Computed values

Compound & Symmetry & System & Functional & Remark & Result \\
\hline
PbSc2GeO6 & R3 & - & r2SCAN+rVV10 & - & average volume per atom 12.2 Å³/atom \\
ZrO2(100) (Pca21) grown on MnS(100) (Fm-3m) & - & - & r2SCAN+rVV10 with HSE06 band edges & - & valence band discontinuity ΔE_v (positive if higher in the film) -2.80 eV; conduction band discontinuity ΔE_c (positive if higher in the film) -0.122 eV \\
TaNbMo2 & P4/mmm & - & r2SCAN & - & reflectivity (450 nm) 53 %; reflectivity (550 nm) 52 %; reflectivity (633 nm) 56 %; reflectivity (650 nm) 58 % \\
ZnIn2Se2S2 & C2 & - & r2SCAN+rVV10 & - & m_e* (DOS) 0.18 m_0; conduction-band effective DOS at 300 K 1.9e+18 per cm³; ΔE to next CB 1.39 eV; effective mass (holes) 0.54 m_0; m_h* (DOS) 0.97 m_0; effective DOS N_v (T = 300 K) 2.4e+19 per cm³ \\
Y3MoO7 & C2221 & (001) surface plane, terminated by 2 O over YMo, from the bulk band edges & HSE06 & - & surface ionisation energy 5.02 eV \\
BiSbTe & Pnma & holes & r2SCAN + SOC & The undoped crystal's own electrons and holes change the coefficient by 10 μV/K or more up to 10²⁰ per cm³ at 300 K, up to 10²⁰ at 600 K and up to 10²¹ at 900 K, and the second set's often at heavier doping and lower temperature too. Those values, of which some even have their sign reversed, hang on the overlap, and on giving electrons and holes the same relaxation time. r2SCAN can close a real gap. HSE06 gives these bands no gap & S (600 K, doping 1e+18 cm⁻³) -21 uV/K; S (600 K, doping 1e+19 cm⁻³) -17 uV/K; S (600 K, doping 1e+20 cm⁻³) 16 uV/K; S (600 K, doping 1e+21 cm⁻³) 45 uV/K \\
RhBi4Te & C2/c & - & r2SCAN+rVV10 & - & minimum Rh–Bi interatomic distance 2.78 angstrom; minimum Bi–Te interatomic distance 3.23 angstrom \\
BaGdCuTe3 & Cmcm & - & r2SCAN+rVV10 & - & avg. on-site spring constant k of Ba 55 N/m; avg. on-site spring constant k of Gd 102 N/m; avg. on-site spring constant k of Cu 43 N/m; avg. on-site spring constant k of Te 89 N/m \\
Sr2PmPaS6 & P21/c & - & HSE06 & 4f levels left out & calculated smallest valence-to-conduction band separation at the same k-point 3.19 eV; calculated E_g (with SOC) 2.95 eV; calculated minimum vertical band gap in the presence of SOC 2.95 eV \\
AgIrF5 & C2/c & - & r2SCAN & - & effective mass of electrons 13.00 m_0 \\
Mn5Co6Si & Immm & - & MACE-MPA-0 (machine-learned potential) & - & average volume per atom 11.6 Å³/atom \\
Li2TcGaH6 & Cm & - & r2SCAN & - & average volume per atom 10.7 Å³/atom \\
ZrAgSn & P63mc & - & r2SCAN & - & DOS(E_F) (with SOC) 0.34 per eV per atom \\
MoP(10-10) (P-6m2)/CaTa4O11(10-12) (P6322) stack & - & - & r2SCAN+rVV10 with HSE06 band edges & this method failed a lab check: a barrier's change between two metals on one substrate & Φ_Bn 1.53 eV; Φ_Bp 3.42 eV \\
Cu3GaAl2Se6 & C2 & point defect Ga_Cu, Wyckoff position 2a (0, 0, 0) & HSE06 & further charges may be stable & (2+/0) CTL above the VBM 1.14 eV; (2+/0) CTL below the CBM 0.77 eV \\
Hf4ZnAl & C2/m & - & r2SCAN & - & CIELAB lightness L* 79; colour parameter a* 0.00; CIELAB b* (+ yellow, − blue) -2; metric chroma C*_ab 2 \\